| Compound | Symmetry | Functional | Conventional cell volume [Å³] | Number of atoms in the cell |
|---|---|---|---|---|
| zirconium aluminum sulfide (Zr₄Al₂S) | C2/m | r²SCAN+rVV10 | 278.6 | 14 |